Computed values

orthorhombic Ba3Pd6In5 intermetallic (space group #71) | DFT-PBEsol | logarithmically averaged phonon energy ħω_log including SOC: 7.9 meV | λL (clean limit, with SOC): 68 nm | clean-limit coherence length with SOC: 961 nm | product λ⟨ω²⟩ of EPC constant and mean square phonon frequency (SOC included): 49 meV²